Calculated properties

| Crystal | Symmetry | Method | Remark | Result |
|---|---|---|---|---|
| orthorhombic HfZrAg2 | Cmm2, orthorhombic | DFT (PBEsol) | - | cell volume 152.8 Å³; number of formula units Z 2 |
| orthorhombic BaPbZr2O6 | Amm2, orthorhombic | DFT (PBEsol) | - | cell volume (20 atoms) 291.2 Å³ |
| monoclinic Hg4TaCl6 | C2/m, monoclinic | r2SCAN+rVV10 | - | cell volume (22 atoms) 544.1 Å³; volume per atom 24.73 Å³ |
| hexagonal ScTiNi | P-62m, hexagonal | SevenNet-0 (machine-learned potential) | - | cell volume (Z = 3) 151.9 Å³; volume per atom 16.88 Å³ |
| RhNiCuAl3 | Amm2 | DFT (LDA) | - | cell volume 147.7 Å³; number of atoms in the cell 12 |
| Ba2HgAsSb | P21/m | DFT (PBEsol) | - | cell volume (Z = 2) 352.6 Å³ |
| tetragonal Co2NiSn | P4/mmm, tetragonal | MACE-MPA-0 (machine-learned potential) | doubtful: it relaxed to a cell whose proportions differ from the given one's by over 8% | cell volume 51.79 Å³; number of atoms in the cell 4; volume per atom 12.95 Å³ |
| trigonal WMoS2Te2 | P3m1, trigonal | PET-OMAD-S+D3(BJ) (machine-learned potential) | - | cell volume 232.6 Å³; number of atoms in the cell 12 |
| orthorhombic Ag2GeSSe2 | Imm2, orthorhombic | DFT (r2SCAN) | - | cell volume (12 atoms) 291.9 Å³ |
| tetragonal SrAu2Te2 | I41/amd, tetragonal | r2SCAN+rVV10 | - | cell volume (20 atoms) 625.8 Å³ |
| Cu5Ge | R32 | r2SCAN-L | - | cell volume (hexagonal axes) 222.3 Å³; number of formula units Z 3 |
| trigonal Cu2TeF6 | P-31m, trigonal | hybrid DFT (HSE06) | - | cell volume (9 atoms) 126.9 Å³ |